Q: What does r2SCAN meta-GGA give for Ca2Ga(CN2)2N [P21, No. 4]?
A: The unit cell volume is 1086 Å³ and the number of atoms in the cell is 80.